Computed values

tetra-auricupride (AuCu) was studied in optB88-vdW, where its unit-cell volume equals 30.27 Å³ and its number of formula units Z equals 1.
Sr3As4 (Fdd2) was studied in GGA-PBE, where its unit-cell volume equals 1655 Å³ and its number of formula units Z equals 8.